Computed values

We ran r2SCAN+rVV10 on BeKAs (#129) and found that its unit cell volume is 125.0 Å³ and its number of formula units Z is 2.

We ran PET-OMat-S (machine-learned potential) on Cu2SnS3 (Cc) and found that its cell volume V (Z = 4) is 490.7 Å³.

We ran MACE-MPA-0+D3(BJ) (machine-learned potential) on Zn3PbHgS3Te2 (#8) and found that its unit-cell volume is 520.7 Å³ and its number of formula units Z is 2.

When Ga5Ni2Sr (#71) is calculated with r2SCAN, the unit cell volume is 274.4 Å³, the number of atoms in the cell is 16 and the volume per atom is 17.15 Å³.

We ran PET-OMat-S+D3(BJ) (machine-learned potential) on AlB2PAs2 (#44) and found that its volume of the unit cell (Z = 2) is 187.1 Å³.

When In5P4Sb (#8) is calculated with HSE06, the unit cell volume is 546.7 Å³, the number of formula units Z is 2 and the volume per atom is 27.34 Å³.

We ran r2SCAN on SnK2Se3 (#2) and found that its conventional cell volume (12 atoms) is 406.0 Å³.

When Ga2Mn2Cu2Se5S (#1) is calculated with PBEsol (remark: not the ground state), the unit-cell volume (12 atoms) is 260.7 Å³ and the volume per atom is 21.73 Å³.

When Mg3Y3LuCo2 (Pm) is calculated with PBEsol, the volume of the unit cell is 204.0 Å³ and the number of atoms in the cell is 9.

When LuCu3S3 (C2/m) is calculated with PBE, the unit-cell volume is 517.2 Å³, the number of atoms in the cell is 28 and the volume per atom is 18.47 Å³.

We ran r2SCAN+D3(BJ) on CuZrF6 (copper(II) hexafluorozirconate) (#87) and found that its volume of the conventional unit cell (16 atoms) is 248.2 Å³ and its volume per atom is 15.51 Å³.

We ran Stillinger-Weber (force field) on ordered ZnS0.5Te0.5 (#156) and found that its volume of the conventional unit cell (4 atoms) is 97.11 Å³ and its volume per atom is 24.28 Å³.

We ran PBEsol on Ni2Pt (#164) and found that its unit cell volume (Z = 1) is 36.85 Å³ and its volume per atom is 12.28 Å³.

When CrBr2 (P-1) is calculated with LDA, the unit cell volume is 72.43 Å³, the number of atoms in the cell is 3 and the volume per atom is 24.14 Å³.

We ran r2SCAN+rVV10 on Ba(C3H2O3N3)2·2H2O (#2) and found that its unit cell volume is 552.7 Å³ and its number of formula units Z is 2.

When Ta4LaO12 (#229) is calculated with r2SCAN, the volume of the unit cell (34 atoms) is 489.6 Å³.

We ran r2SCAN on PdNi4 (#71) and found that its volume of the conventional unit cell (10 atoms) is 115.1 Å³.

We ran r2SCAN+rVV10 on elpasolite ScNaCs2Br6 and found that its volume of the conventional unit cell is 1322 Å³, its number of atoms in the cell is 40 and its volume per atom is 33.06 Å³.

When LiCoPO4 (Cmcm) is calculated with PBE, the volume of the conventional unit cell is 283.1 Å³, the number of atoms in the cell is 28 and the volume per atom is 10.11 Å³.

We ran PBE on GaInBi2O6 (#187) and found that its unit-cell volume (10 atoms) is 148.6 Å³ and its volume per atom is 14.86 Å³.

We ran rev-vdW-DF2 on AlB2-type yttrium disilicide and found that its volume of the conventional unit cell is 57.03 Å³, its number of atoms in the cell is 3 and its volume per atom is 19.01 Å³.

When FeMnKF6 (#216) is calculated with PBE, the unit cell volume (36 atoms) is 536.0 Å³.

We ran r2SCAN on IrCr5 (#123) (remark: doubtful) and found that its cell volume is 79.38 Å³ and its number of atoms in the cell is 6.

We ran r2SCAN+rVV10 on Na2RbPSe4 (#114) and found that its cell volume V is 428.0 Å³ and its number of formula units Z is 2.

When cubic perovskite calcium ferrate(IV) is calculated with PBEsol, the unit-cell volume (5 atoms) is 51.70 Å³.

When CaP4 (#14) is calculated with vdW-DF3-opt1, the unit-cell volume is 226.7 Å³ and the number of formula units Z is 2.

We ran PBEsol on PtIr4Al5 (P4/m) and found that its cell volume is 135.6 Å³, its number of formula units Z is 1 and its volume per atom is 13.56 Å³.

We ran r2SCAN on GaZnAgSr (#160) and found that its unit cell volume (hexagonal axes) is 284.8 Å³ and its number of formula units Z is 3.

When InBSb2 (#115) is calculated with PBEsol, the volume of the conventional unit cell is 101.4 Å³ and the number of atoms in the cell is 4.

We ran PET-OMat-S (machine-learned potential) on V2CrBaAgNaO8 (#156) and found that its unit cell volume (Z = 1) is 203.7 Å³ and its volume per atom is 14.55 Å³.

We ran r2SCAN on NbNd2KO6 (#14) and found that its cell volume is 309.2 Å³, its number of atoms in the cell is 20 and its volume per atom is 15.46 Å³.

When TiSe2 (titanium(IV) selenide) (#141) is calculated with CHGNet 0.3.0 (machine-learned potential), the unit cell volume is 274.5 Å³ and the number of atoms in the cell is 12.